DFT results

We ran r2SCAN meta-GGA on aluminum selenide (Al₂Se₅) (space group I4/m) (-2% [100] uniaxial strain) and found that its energy relative to the unstrained cell is 1.639 meV/atom and its uniaxial stress, positive in tension is -1.071 GPa.